[r²SCAN+rVV10 shifted to the HSE06 gap] monoclinic Tl2NaRbBr4 [P2/m]: onset of direct absorption at 1 per μm = 4.06 eV, calculated onset above band gap = 0.35 eV, onset of direct absorption at 10 per μm = 4.80 eV, direct absorption at 589 nm = 0.00 per μm, efficiency of an ideal solar cell 0.5 μm thick by direct absorption = 0.2 %
[r2SCAN] Ni3Bi2S2 [R-3m]: interband ε2 (0.5 eV) = 31, interband ε2 (0.75 eV) = 22, interband ε2 (1 eV) = 31, interband ε2 (1.25 eV) = 26, interband ε2 (1.5 eV) = 22, interband ε2 (2 eV) = 21